Calculated properties

r2SCAN+rVV10 predicts that Li3La2NpSe6 [C2/m] has a minimum Li–Se interatomic distance of 2.83 angstrom, a minimum Np–Se interatomic distance of 2.93 angstrom and a minimum La–Se interatomic distance of 2.99 angstrom.

r2SCAN+rVV10 gives RaHfTe3 [Pnma, No. 62] (elements: metals) a minimum swap energy ΔE_swap over pairs of unlike atoms of 3.53 eV.